Formula & Symmetry & System & Method & Mean lattice thermal conductivity in grains of 20 nm at 300 K by the Boltzmann equation in r2SCAN, with one element's mass changed [W/(m K)] \\
\hline
AsLuO4 & I4_1/a & temperature: 300, grain: 20, mass of: As, mass: 50.9 & Boltzmann equation in r2SCAN, with As's mass set to 50.9 & 3.35 \\